First-principles data

crystal, space group, theory, result
cubic PtSi2, "Fm-3m, #225", LDA, volume of the unit cell (12 atoms) 187.7 Å³
tetragonal SrAgSF, "P4/nmm, #129", HSE06, volume of the unit cell 152.0 Å³; number of formula units Z 2; volume per atom 19.00 Å³
trigonal MgHg2Zn3S6, "P3m1, #156", HSE06, volume of the unit cell (12 atoms) 268.1 Å³
orthorhombic HfTa2NbSi4, "Pmm2, #25", PBEsol, volume of the unit cell 128.3 Å³; number of formula units Z 1
trigonal LaPtBiO6, "P312, #149", HSE06, volume of the unit cell 130.1 Å³; number of formula units Z 1; volume per atom 14.45 Å³
InGeAsS, R3m, r2SCAN+rVV10, "volume of the unit cell (hexagonal axes, 12 atoms) 303.6 Å³; volume per atom 25.30 Å³"
3R-WS2, R3m, optB88-vdW, "volume of the unit cell (hexagonal axes, Z = 3) 166.3 Å³"
triclinic YInGeSiO7, "P1, #1", PBE, volume of the unit cell 147.0 Å³; number of formula units Z 1; volume per atom 13.36 Å³
hexagonal Ru3Ga, "P63/mmc, #194", PBEsol, volume of the unit cell (8 atoms) 108.2 Å³
orthorhombic ScCuRhSi2, "F222, #22", r2SCAN, volume of the unit cell 298.8 Å³; number of atoms in the cell 20
rhombohedral Sr2LaO3, "R-3m, #166", r2SCAN, "volume of the unit cell (hexagonal axes, 36 atoms) 706.7 Å³"
hexagonal Pt6Si2Ge, "P-6, #174", r2SCAN, volume of the unit cell 133.9 Å³; number of atoms in the cell 9
cubic KTcO3, "Pm-3m, #221", r2SCAN, volume of the unit cell 58.65 Å³; number of atoms in the cell 5; volume per atom 11.73 Å³
Cd2Hg3Te5, R3m, PBEsol, volume of the unit cell (hexagonal axes) 1031 Å³; number of atoms in the cell 30
orthorhombic Fe5Co5PtNi, "Imm2, #44", MACE-MPA-0 (machine-learned potential), volume of the unit cell (Z = 2) 288.3 Å³; volume per atom 12.01 Å³
HgCdSTe, P-4m2, Stillinger-Weber (force field), volume of the unit cell 232.9 Å³; number of formula units Z 2